Computed values

Formula & Space group & Theory & E$_{onset}$ (direct absorption, α = 1/μm) [eV] & Calculated blueshift of the absorption onset from the bandgap [eV] & E$_{onset}$ (direct absorption, α = 10/μm) [eV] & Direct-transition absorption coefficient α(589 nm) [per μm] & Ideal PCE at 0.5 μm absorber thickness (direct transitions only) [%] \\
\hline
monoclinic InTl$_{2}$RbCl$_{4}$ & #10 & r2SCAN+rVV10 shifted to the HSE06 gap & 2.84 & 0.06 & 3.65 & 0.00 & 6.3 \\
LaPS4 & P21/c & r2SCAN+rVV10 shifted to the HSE06 gap & 3.59 & 0.45 & 4.19 & 0.00 & 1.0 \\
trigonal PtNaCsH$_{6}$ & #149 & r2SCAN shifted to the HSE06 gap & 5.38 & 0.31 & 5.48 & 0.00 & 0.0 \\
orthorhombic FrLiCm$_{2}$O$_{4}$ & #63 & r2SCAN shifted to the HSE06 gap & 4.14 & 0.14 & 4.61 & 0.00 & 0.0 \\
monoclinic MgCaNa$_{2}$F$_{6}$ & #14 & r2SCAN shifted to the HSE06 gap & 9.11 & 0.04 & 9.56 & 0.00 & 0.0 \\
monoclinic AcPbKO$_{3}$ & #11 & r2SCAN+rVV10 shifted to the HSE06 gap & 3.35 & 0.22 & 4.37 & 0.00 & 1.7 \\
trigonal AgCsB$_{2}$Br$_{8}$ & #147 & r2SCAN+rVV10 shifted to the HSE06 gap & 5.07 & 0.42 & 5.58 & 0.00 & 0.0 \\
triclinic Sn$_{2}$PuTlCl$_{8}$ & #2 & r2SCAN+rVV10 shifted to the HSE06 gap & 3.69 & 0.40 & 5.81 & 0.00 & 0.5 \\
monoclinic LaRaBr$_{5}$ & #15 & r2SCAN+rVV10 shifted to the HSE06 gap & 4.63 & 0.11 & 4.97 & 0.00 & 0.0 \\
orthorhombic SnMnMgO$_{4}$ & #74 & r2SCAN+U shifted to the HSE06 gap & 3.03 & 0.16 & 5.35 & 0.00 & 4.2 \\
orthorhombic C$_{5}$H$_{5}$Cs & #62 & r2SCAN+rVV10 shifted to the HSE06 gap & 5.10 & 0.07 & 5.36 & 0.00 & 0.0 \\
orthorhombic NbInO$_{4}$ & #63 & r2SCAN shifted to the HSE06 gap & 5.61 & 0.70 & 6.31 & 0.00 & 0.0 \\
Ba3AgF7 & Cmcm & r2SCAN shifted to the HSE06 gap & 5.71 & 0.95 & 7.63 & 0.00 & 0.0 \\
RbAgZrBr6 & P-31c & r2SCAN+rVV10 shifted to the HSE06 gap & 3.17 & 0.01 & 3.33 & 0.00 & 2.7 \\
trigonal Tl$_{3}$YP$_{2}$O$_{8}$ & #164 & r2SCAN shifted to the HSE06 gap & 4.68 & 0.10 & 4.91 & 0.00 & 0.0 \\
monoclinic BiCaF$_{5}$ & #14 & r2SCAN shifted to the HSE06 gap & 6.56 & 0.53 & 6.99 & 0.00 & 0.0 \\
monoclinic CdLaKO$_{3}$ & #11 & r2SCAN shifted to the HSE06 gap & 4.12 & 0.39 & 4.65 & 0.00 & 0.0 \\
SI2O6 & C2/c & r2SCAN+rVV10 shifted to the HSE06 gap & 3.24 & 0.16 & 3.59 & 0.00 & 2.3 \\
hexagonal AlZnLa$_{3}$S$_{7}$ & #173 & r2SCAN shifted to the HSE06 gap & 3.60 & 0.29 & 4.04 & 0.00 & 0.8 \\
trigonal TcFr$_{2}$F$_{6}$ & #164 & r2SCAN shifted to the HSE06 gap & 4.54 & 0.05 & 7.42 & 0.00 & 0.0 \\
C17H17BrO4 & P-1 & r2SCAN+rVV10 shifted to the HSE06 gap & 4.56 & 0.35 & 5.02 & 0.00 & 0.0 \\
Na4AlCr3O8 & R-3m & r2SCAN+U shifted to the HSE06 gap & 5.23 & 0.26 & 5.50 & 0.00 & 0.0 \\
tetragonal PaKCs$_{2}$F$_{8}$ & #119 & r2SCAN shifted to the HSE06 gap & 6.74 & 0.01 & 6.93 & 0.00 & 0.0 \\
C12H14CoN4O6 & P-1 & r2SCAN+rVV10 shifted to the HSE06 gap & 3.19 & 0.03 & 3.69 & 0.00 & 2.7 \\